First-principles data

With r2SCAN meta-GGA, we obtain for YSiBO5 (P31) a computed electronic band gap E_g in the nonpolar reference state of 5.63 eV.